DFT results

PBEsol+DMFT run on CrCu₅ (space group P4/mmm) (remark: not the ground state) finished: electronic specific heat coefficient C_el/T = 12.906 mJ/(mol K²)
PBEsol+DMFT run on AlCoRh₂ (space group P3m1) finished: electronic specific heat coefficient C_el/T = 15.340 mJ/(mol K²)
r2SCAN+rVV10 run on a-SiLiBLaOx (Si:Li:B:La = 52:23:16:9) (remark: a learned potential made the glass) finished: phonon entropy S_ph (T = 300 K) = 1.85 k_B per atom, ZPE = 98.8 meV atom⁻¹
r2SCAN meta-GGA run on cuprite cuprous oxide (Cu2O) finished: S_vib at 50 K = 17.1 J/(mol K), S_vib at 100 K = 40.5 J/(mol K), S_vib at 200 K = 72.9 J/(mol K), S_vib at 298 K = 95.7 J/(mol K), S_vib at 600 K = 142.5 J/(mol K), S_vib at 1000 K = 179.1 J/(mol K); vs experiment: standard entropy 92.9 J/(mol K) (cubic, 298 K)
r2SCAN meta-GGA run on La6CuGa (space group I4/mmm) finished: energy above the ground-state hull = 49 meV atom⁻¹, atomisation energy per atom = 3.97 eV per atom, DOS at E_F = 1.03 per eV per atom, unrenormalised electronic heat capacity coefficient = 19.44 mJ/(mol K²), D_calc = 6.34 g/cm³
r2SCAN meta-GGA run on Ge₂Ho₂In (space group P4/mbm) finished: energy above the ground-state hull = 5 meV atom⁻¹, DOS at E_F = 0.44 per eV per atom, unrenormalised electronic heat capacity coefficient = 5.20 mJ/(mol K²), D_calc = 8.79 g/cm³
r2SCAN meta-GGA run on Ba2Mg6CuZn (space group Fm-3m) finished: energy above the ground-state hull = 92 meV atom⁻¹, atomisation energy per atom = 2.01 eV per atom, DOS at E_F = 0.32 per eV per atom, unrenormalised electronic heat capacity coefficient = 7.5 mJ/(mol K²), D_calc = 3.28 g/cm³
r2SCAN+U run on CrO₅P (space group Pnma) finished: Cv (T = 50 K) = 16.1 J/(mol K), Cv (T = 100 K) = 42.7 J/(mol K), Cv (T = 200 K) = 84.7 J/(mol K), Cv (T = 298 K) = 111.3 J/(mol K), Cv (T = 600 K) = 149.8 J/(mol K), Cv (T = 1000 K) = 164.5 J/(mol K)
PBEsol+DMFT run on Al₈Fe₄Zr (space group I4/mmm), under 5 GPa finished: electronic specific heat coefficient C_el/T = 138.8 mJ/(mol K²)
r2SCAN meta-GGA run on C₂CoTi₄ (space group Cmcm) finished: energy above the ground-state hull = 94 meV atom⁻¹, atomisation energy per atom = 6.19 eV per atom, DOS at E_F = 0.39 per eV per atom, unrenormalised electronic heat capacity coefficient = 6.44 mJ/(mol K²), D_calc = 5.30 g/cm³
r2SCAN+rVV10 run on AsAuBi₂ (space group R-3m) finished: energy above the ground-state hull = 53 meV atom⁻¹, atomisation energy per atom = 2.96 eV per atom, DOS at E_F = 0.43 per eV per atom, unrenormalised electronic heat capacity coefficient = 4.08 mJ/(mol K²), D_calc = 11.18 g/cm³, E_form (SOC) = 0.079 eV per atom
r2SCAN meta-GGA run on Ca3PtZn2 (space group Pnma) finished: energy above the ground-state hull = 30 meV atom⁻¹, atomisation energy per atom = 3.02 eV per atom, DOS at E_F = 0.63 per eV per atom, unrenormalised electronic heat capacity coefficient = 8.88 mJ/(mol K²), D_calc = 4.77 g/cm³, E_form (SOC) = -0.530 eV per atom
r2SCAN+rVV10 run on BaBi₄In₆ (space group P-6m2) finished: energy above the ground-state hull = 107 meV atom⁻¹, atomisation energy per atom = 2.73 eV per atom, DOS at E_F = 0.33 per eV per atom, unrenormalised electronic heat capacity coefficient = 8.5 mJ/(mol K²), D_calc = 7.78 g/cm³, E_form (SOC) = -0.151 eV per atom
r2SCAN meta-GGA run on PtRh₃ (space group C2/m) finished: energy above the ground-state hull = 8 meV atom⁻¹, atomisation energy per atom = 5.52 eV per atom, DOS at E_F = 1.40 per eV per atom, unrenormalised electronic heat capacity coefficient = 13.16 mJ/(mol K²), D_calc = 14.82 g/cm³, E_form (SOC) = -0.020 eV per atom
PBEsol+DMFT run on Nb₃Pd, (010) film, around 9 Å thick, {110} surface in the parent cubic setting, substitutional Zr on the outermost Nb sites finished: electronic specific heat coefficient C_el/T = 11.336 mJ/(mol K²)
r2SCAN meta-GGA run on Er2NiSn6 (space group Cmmm) (remark: 4f levels left out) finished: energy above the ground-state hull = 0.0 meV atom⁻¹, DOS at E_F = 0.31 per eV per atom, unrenormalised electronic heat capacity coefficient = 6.57 mJ/(mol K²), D_calc = 8.60 g/cm³, E_form (SOC) = -0.460 eV per atom